Computed values

monoclinic Ba3As14(010) with an orthorhombic WP2(111) overlayer was studied in r²SCAN+rVV10 with HSE06 band edges (remark: this method failed a lab check: a barrier's change between two metals on one substrate), where its barrier height ΦBn equals 0.79 eV and its barrier height ΦBp equals 0.97 eV.
Within r²SCAN+rVV10 with HSE06 band edges, a NiAl(110) coating on baddeleyite-structured ZrO2(−111) is found to have a barrier height ΦBn of 1.46 eV.
Within r²SCAN with HSE06 band edges, TiN in contact with AlGaSb2(001) (remark: this method failed a lab check: a barrier's change between two contacts on one III–V crystal; this method failed a lab check: a barrier's change between two nitrides or other such compounds on Si or Ge) is found to have a barrier height ΦBn of 0.16 eV and a barrier height ΦBp of 0.69 eV.
Within r²SCAN+rVV10 with HSE06 band edges, orthorhombic KNbO3(010) with a tetragonal IrO2(100) overlayer (remark: this method failed a lab check: a barrier's change between two metals on one substrate) is found to have a barrier height ΦBn of 0.56 eV and a barrier height ΦBp of 2.73 eV.
Within r²SCAN with HSE06 band edges, RhSi in contact with SiGe(001) is found to have a barrier height ΦBn of 0.84 eV and a barrier height ΦBp of 0.19 eV.
Within r²SCAN+rVV10 with HSE06 band edges, trigonal SrZn2P2(0001) with a cubic Cu(110) overlayer (remark: this method failed a lab check: a barrier's change between two metals on one substrate) is found to have a barrier height ΦBn of 0.65 eV and a barrier height ΦBp of 0.80 eV.
tetragonal CdZnTe2(001) [zincblende (100)] with a hexagonal WN(10-10) overlayer was studied in r²SCAN+rVV10 with HSE06 band edges (remark: this method failed a lab check: a barrier's change between two metals on one substrate), where its barrier height ΦBn equals 1.65 eV and its barrier height ΦBp equals -0.124 eV.
rhombohedral Ba3W2O9(01-12) with a cubic CoSi2(110) overlayer was studied in r²SCAN+rVV10 with HSE06 band edges (remark: this method failed a lab check: a barrier's change between two metals on one substrate), where its barrier height ΦBn equals 0.785 eV and its barrier height ΦBp equals 4.14 eV.